{"compound": "Lu2UO6", "space_group": "P2/c", "system": "temperature: 900, bands: hse06, carriers: electrons, doping: 19", "method": "AMSET without the carriers' screening of phonons (r2SCAN's bands fitted to HSE06's, with spin-orbit coupling)", "mobility of electrons at 900 K by AMSET [cm²/(V s)]": 0.0, "mobility of electrons at 900 K by AMSET along the second-best axis [cm²/(V s)]": 0.0, "share of polar phonons in the pure crystal's scattering of electrons at 900 K [%]": 98, "rate at which polar phonons scatter electrons in the pure crystal at 900 K [per ps]": 758.4, "mobility with 10¹⁹ electrons per cm³ at 900 K by AMSET [cm²/(V s)]": 0.0, "conductivity with 10¹⁹ electrons per cm³ at 900 K by AMSET [S/cm]": 0.00}
{"compound": "HgIn2S4", "space_group": "Fd-3m", "method": "AMSET without the carriers' screening of phonons (r2SCAN's bands fitted to HSE06's, with spin-orbit coupling)", "mobility of electrons at 900 K by AMSET [cm²/(V s)]": 80, "peak power factor with electrons at 900 K by AMSET [μW/(cm K²)]": 3.8, "Seebeck coefficient with 10¹⁹ electrons per cm³ at 900 K by AMSET [μV/K]": -177, "peak figure of merit with electrons at 900 K for an assumed lattice": 0.27, "mobility of electrons at 900 K by AMSET along the second-best axis [cm²/(V s)]": 80, "rate at which polar phonons scatter electrons in the pure crystal at 900 K [per ps]": 161.9}
{"compound": "rhombohedral CdInPS", "space_group": "R3m", "method": "AMSET without the carriers' screening of phonons (r2SCAN's bands fitted to HSE06's, with spin-orbit coupling)", "mobility of electrons at 900 K by AMSET [cm²/(V s)]": 116, "peak power factor with electrons at 900 K by AMSET [μW/(cm K²)]": 6.1, "Seebeck coefficient with 10¹⁹ electrons per cm³ at 900 K by AMSET [μV/K]": -197, "peak figure of merit with electrons at 900 K for an assumed lattice": 0.41, "mobility of electrons at 900 K by AMSET along the second-best axis [cm²/(V s)]": 116, "rate at which polar phonons scatter electrons in the pure crystal at 900 K [per ps]": 88.8}